{"formula": "PdCdIn8", "sg": "C222", "xc": "SevenNet-l3i5 (machine-learned potential)", "cell volume V [Å³]": 520.4, "number of formula units Z": 2}
{"formula": "Sn2PbSi", "sg": "Pmm2", "xc": "DFT (LDA)", "cell volume V (4 atoms) [Å³]": 120.8}
{"formula": "K3VO8", "sg": "I-42m", "xc": "DFT (r2SCAN)", "unit cell volume (24 atoms) [Å³]": 341.0}
{"formula": "BaPtCd", "sg": "P-6m2", "xc": "TPSS", "conventional cell volume [Å³]": 86.30, "number of atoms in the cell": 3}
{"formula": "NbAgS2", "sg": "P-6m2", "xc": "r2SCAN+rVV10", "volume of the conventional unit cell (Z = 1) [Å³]": 75.40}
{"formula": "Al2VTa", "sg": "I4/mmm", "xc": "DFT (r2SCAN)", "volume of the conventional unit cell (8 atoms) [Å³]": 122.7, "volume per atom [Å³]": 15.34}
{"formula": "ZnCdSSe", "sg": "P3m1", "xc": "r2SCAN+rVV10", "unit-cell volume (4 atoms) [Å³]": 94.43}
{"formula": "WMgBaO5", "sg": "P-1", "xc": "DFT (r2SCAN)", "unit cell volume [Å³]": 995.8, "number of atoms in the cell": 64, "volume per atom [Å³]": 15.56}
{"formula": "Co2MgCl6", "sg": "C2/m", "xc": "r2SCAN+U+rVV10", "unit-cell volume [Å³]": 426.8, "number of formula units Z": 2, "volume per atom [Å³]": 23.71}
{"formula": "AlGa2InO6", "sg": "R-3", "xc": "DFT (LDA)", "unit cell volume (hexagonal axes) [Å³]": 308.6, "number of formula units Z": 3}
{"formula": "MgNbCu4", "sg": "F-43m", "xc": "PET-MAD-S 1.6 (machine-learned potential)", "volume of the unit cell [Å³]": 325.3, "number of atoms in the cell": 24}
{"formula": "ZnFe2", "sg": "P-3m1", "xc": "DFT (r2SCAN)", "conventional cell volume (3 atoms) [Å³]": 36.21, "volume per atom [Å³]": 12.07}
{"formula": "CSi7", "sg": "I-42m", "xc": "DFT-PBEsol", "unit cell volume (16 atoms) [Å³]": 272.6}
{"formula": "CoMgLi2N2", "sg": "R3m", "xc": "SOGGA", "remark": "not the ground state", "volume of the unit cell (hexagonal axes, 18 atoms) [Å³]": 166.5}
{"formula": "SCl4", "sg": "P2_1/m", "xc": "r2SCAN+D4", "volume of the conventional unit cell (10 atoms) [Å³]": 269.3, "volume per atom [Å³]": 26.93}
{"formula": "Pt6Cd3Ag", "sg": "Pm", "xc": "hybrid DFT (HSE06)", "volume of the conventional unit cell (10 atoms) [Å³]": 163.9}
{"formula": "PdCoFe2", "sg": "Cmmm", "xc": "BLYP", "conventional cell volume (8 atoms) [Å³]": 106.6}
{"formula": "Ba3Ta2N5F2", "sg": "I4/mmm", "xc": "DFT (r2SCAN)", "cell volume (24 atoms) [Å³]": 388.6, "volume per atom [Å³]": 16.19}
{"formula": "In8Sc7AuF48", "sg": "R-3", "xc": "PBE0", "volume of the unit cell (hexagonal axes) [Å³]": 3189, "number of formula units Z": 3}
{"formula": "Mo3WS6Se2", "sg": "Pm", "xc": "GFN1-xTB (tight binding)", "remark": "doubtful: it relaxed to a cell whose proportions differ from the given one's by over 8%", "unit-cell volume [Å³]": 216.1, "number of atoms in the cell": 12, "volume per atom [Å³]": 18.01}
{"formula": "rock-salt BaSe", "xc": "DFT-PBE", "cell volume (Z = 4) [Å³]": 295.1}
{"formula": "Ba2ZrSnO6", "sg": "Fm-3m", "xc": "MACE-MPA-0+D3(BJ) (machine-learned potential)", "volume of the unit cell (40 atoms) [Å³]": 589.4}
{"formula": "MoZr15Pb16O48", "sg": "P1", "xc": "DFT (r2SCAN)", "volume of the unit cell [Å³]": 1157, "number of atoms in the cell": 80}
{"formula": "NiKO2", "sg": "I-42d", "xc": "r2SCAN+U", "cell volume V [Å³]": 237.4, "number of formula units Z": 4}